{"compound": "LiSc4O5", "space_group": "No. 87", "system": "(110)-oriented surface", "method": "r²SCAN", "surface formation energy [J/m^2]": 1.42}
{"compound": "BaMgCdF6", "space_group": "No. 74", "method": "r²SCAN", "average Bader volume of Ba [Å³]": 24.5, "average Bader volume of Mg [Å³]": 4.3, "average Bader volume of Cd [Å³]": 14.1, "average Bader volume of F [Å³]": 14.2}
{"compound": "Fe3Pt2", "space_group": "No. 123", "method": "r²SCAN", "average Bader volume of Fe [Å³]": 10.6, "average Bader volume of Pt [Å³]": 17.9}
{"compound": "stannite copper cadmium germanium sulfide", "system": "electron transport", "method": "HSE06 with spin–orbit coupling", "Seebeck coefficient α for a doping density of 1e+18/cm³ at 900 K [μV K⁻¹]": -429, "Seebeck coefficient α for a doping density of 1e+19/cm³ at 900 K [μV K⁻¹]": -239, "Seebeck coefficient α for a doping density of 1e+20/cm³ at 900 K [μV K⁻¹]": -102}
{"compound": "Ti3InAl2", "space_group": "No. 123", "method": "r²SCAN", "Ti 3d partial density of states at the Fermi level per eV per Ti atom": 1.18, "In 5s partial density of states at the Fermi level per eV per In atom": 0.015, "In 5p partial density of states at the Fermi level per eV per In atom": 0.17, "Al 3p partial density of states at the Fermi level per eV per Al atom": 0.14}
{"compound": "SrAlSnH", "space_group": "No. 156", "method": "HSE06", "computed bandgap energy [eV]": 1.02}
{"compound": "TlCu(SO4)2", "space_group": "P-3", "method": "r²SCAN", "energy above the hull (EAH) [meV/atom]": 44, "cohesive energy per atom [eV per atom]": 4.11, "ρ [g cm⁻³]": 4.67, "spin-orbit-corrected formation energy per atom [eV per atom]": -1.207}
{"compound": "Lu3CmS6", "space_group": "No. 11", "method": "r²SCAN", "lutetium 5d occupation number per atom": 1.8, "lutetium 4f occupation number per atom": 14, "barycentre of the filled part of the Lu 4f band referenced to the valence band edge Ev [eV]": -4.16, "Cm 6d orbital occupancy per atom": 1.8, "Cm 5f orbital occupancy per atom": 7.1, "ε_5f − E_VBM (Cm, occupied states) [eV]": -2.77}
{"compound": "MnNiPdPt", "space_group": "Pmmm", "method": "r²SCAN", "bare plasma frequency ωpl [eV]": 5.76, "RMS Fermi velocity [×10⁵ m/s]": 5.54, "ρ0 × λ [×10⁻¹⁶ Ω m²]": 9.56, "plasma frequency along the direction where it is lowest [eV]": 5.72, "ωp,max [eV]": 5.79, "ρλ along the most favorable axis [×10⁻¹⁶ Ω m²]": 9.19}
{"compound": "CaAl2Si6O16", "space_group": "P1", "method": "r²SCAN", "remark": "signs depend on the cell's orientation", "second-order NLO tensor element d16 [pm/V]": -0.19, "second-order NLO tensor element d13 [pm/V]": 0.12, "second-order NLO tensor element d11 [pm/V]": -0.11, "second-order NLO tensor element d31 [pm/V]": -0.07, "second-order NLO tensor element d23 [pm/V]": -0.05, "second-order NLO tensor element d22 [pm/V]": 0.04}
{"compound": "KAgAl2Te4", "space_group": "No. 142", "method": "HSE06", "computed bandgap energy [eV]": 2.57}
{"compound": "V3InC", "space_group": "Cmcm", "method": "r²SCAN", "11 component of the elastic stiffness tensor in Voigt notation [GPa]": 324, "12 component of the elastic stiffness tensor in Voigt notation [GPa]": 64.9, "13 component of the elastic stiffness tensor in Voigt notation [GPa]": 86.5, "22 component of the elastic stiffness tensor in Voigt notation [GPa]": 189, "23 component of the elastic stiffness tensor in Voigt notation [GPa]": 118, "33 component of the elastic stiffness tensor in Voigt notation [GPa]": 287}
{"compound": "ε-GaSe(0001)/hexagonal potassium arsenide (0001)", "method": "r2SCAN+rVV10 with HSE06 band edges", "ΔEv (film relative to the substrate) [eV]": -1.17, "ΔEc (film relative to the substrate) [eV]": -0.12}
{"compound": "CeWO4Cl", "space_group": "No. 7", "method": "PBE0", "spin magnetic moment of Ce [μB]": 0.95}
{"compound": "HZO", "space_group": "No. 14", "system": "temperature: 600 K", "method": "r²SCAN", "wavenumber below which modes carry 50% of the heat in a polycrystal with 100 nm grains [cm-1]": 104, "wavenumber below which modes carry 90% of the heat in a polycrystal with 100 nm grains [cm-1]": 297}
{"compound": "Pb(OH)I", "space_group": "Pnma", "system": "C on O's site", "method": "r2SCAN with HSE06 band edges", "(+4/+3) level's depth below the conduction band minimum [eV]": 3.51, "(+3/+2) level relative to the valence band maximum [eV]": 0.71, "(+3/+2) level's depth below the conduction band minimum [eV]": 2.98, "(+2/+1) level relative to the valence band maximum [eV]": 1.55, "(+2/+1) level's depth below the conduction band minimum [eV]": 2.13}
{"compound": "L21 Ni2TiGa", "method": "r²SCAN", "11 component of the elastic stiffness tensor in Voigt notation [GPa]": 217, "12 component of the elastic stiffness tensor in Voigt notation [GPa]": 169, "44 component of the elastic stiffness tensor in Voigt notation [GPa]": 98.3}
{"compound": "carbon dioxide", "space_group": "No. 167", "system": "at 2 gigapascals", "method": "rVV10", "remark": "doubtful", "directionally averaged hole effective mass (harmonic mean) [m₀]": 3.909}
{"compound": "Al4SeS3Cl4", "space_group": "No. 156", "method": "LDA", "formation energy [eV per atom]": -1.40}
{"compound": "Cd2HgO3", "space_group": "No. 12", "system": "keeping the Mg2HgO3 lattice", "method": "PBEsol", "DOS within ~0.4 eV of EF [states/eV per atom]": 0.228}
{"compound": "La2AuAl7", "space_group": "No. 115", "system": "keeping the Sr2AuAl7 lattice", "method": "PBEsol", "remark": "doubtful", "DOS within ~0.2 eV of EF [states/eV per atom]": 0.331}
{"compound": "ScFe4Si2", "space_group": "No. 58", "system": "double counting: fixed, bands: r2scan, kelvin: 600", "method": "r2SCAN+DMFT at 600 K with a fixed double counting, paramagnetic", "DMFT spectral gap in the paramagnetic state [eV]": 0.0}
{"compound": "BaCr4Sb2O12", "space_group": "I4/m", "method": "HSE06", "magnitude of the largest Cr magnetic moment within atomic spheres [μB]": 2.42}
{"compound": "MoFe2GaN", "space_group": "No. 123", "method": "r²SCAN", "R(450 nm) [%]": 54, "R(550 nm) [%]": 53, "R(633 nm) [%]": 55, "R(650 nm) [%]": 55}
{"compound": "CuAlGeTe4", "space_group": "No. 82", "method": "r2SCAN+rVV10", "average volume per atom [Å3/atom]": 29.1}
{"compound": "IrV2S6", "space_group": "P-1", "method": "HSE06", "computed monolayer band gap [eV]": 1.56}
{"compound": "K3Y3PuSe8", "space_group": "No. 166", "method": "r2SCAN+rVV10", "potassium 3p occupation number per atom": 6.0, "barycentre of the filled part of the K 3p band referenced to the valence band edge Ev [eV]": -13.32, "yttrium 4d occupation number per atom": 1.7, "plutonium 6d occupation number per atom": 2.4, "plutonium 5f occupation number per atom": 5.1, "barycentre of the filled part of the Pu 5f band referenced to the valence band edge Ev [eV]": -1.37}
{"compound": "2H-NbS2", "space_group": "P63/mmc", "system": "+2.4% biaxial strain in the (0001) plane", "method": "rVV10", "frequency of the lowest Γ-point optical mode (negative values denote imaginary frequencies) [cm-1]": 32.64}
{"compound": "CaMg14CoO16", "space_group": "No. 47", "method": "r2SCAN+U", "K0 [GPa]": 163}
{"compound": "C4H12BKO12Sr", "space_group": "No. 1", "method": "r2SCAN and r2SCAN+rVV10", "remark": "signs depend on the cell's orientation", "clamped-ion electro-optic coefficient r33 [pm/V]": -0.04, "clamped-ion electro-optic coefficient r13 [pm/V]": -0.28, "clamped-ion electro-optic coefficient r22 [pm/V]": 0.19, "clamped-ion electro-optic coefficient r43 [pm/V]": -0.08, "clamped-ion electro-optic coefficient r12 [pm/V]": 0.01, "clamped-ion electro-optic coefficient r41 [pm/V]": 0.23}
{"compound": "BaAl2Si2O8", "space_group": "P21/c", "method": "r²SCAN", "phonon cut-off frequency ν_max [cm-1]": 1129, "ωLO,max at Γ [cm-1]": 1129, "centroid of the phonon DOS [cm-1]": 488, "Debye temp. (from avg. phonon frequency) [K]": 937, "largest frequency gap in the phonon band structure [cm-1]": 119, "phonon zero-point energy EZP [meV/atom]": 90.8}
{"compound": "zircon-type calcium chromate (101) with a fcc silver(110) overlayer, coincidence cell 4", "method": "r2SCAN+rVV10", "remark": "this method failed a lab check: work of separation", "interface separation energy [J/m^2]": 0.657}